Calculated properties

compound & space group & method & conventional cell volume [Å³] & number of atoms in the cell & volume per atom [Å³] \\
\hline
tetragonal Au4TeO5 & I4mm, No. 107 & DFT-r2SCAN & 311.1 & 20 & 15.56 \\